## GaCrO3 (space group C2/c)
HSE06 results
size of the largest magnetic moment inside any chromium atomic sphere: 2.46 μ_B

## Cu3MgO4 (space group Pmm2)
HSE06 results
size of the largest magnetic moment inside any copper atomic sphere: 0.75 μ_B
size of the largest magnetic moment inside any oxygen atomic sphere: 0.12 μ_B

## Li3MnAsO6 (space group C2)
HSE06 results
size of the largest magnetic moment inside any manganese atomic sphere: 2.63 μ_B

## CsW(PO4)2 (space group C2/m)
HSE06 results
size of the largest magnetic moment inside any tungsten atomic sphere: 0.45 μ_B